Calculated properties

crystal; space group; theory; worst-axis ρ0λ [×10⁻¹⁶ Ω m²]
rhombohedral intermetallic Sc4NiCu2Ag; R-3m, no. 166; r2SCAN; 11.5
Au8Ga; Immm; r2SCAN; 11.9